First-principles data

We ran r2SCAN + SOC on RuNi9Ti2 (No. 123) and found that its orbital moment per Ti atom (M ∥ c) is -0.003 μ_B and its orbital contribution to the Ti magnetic moment with spins oriented along the a axis is -0.002 μ_B.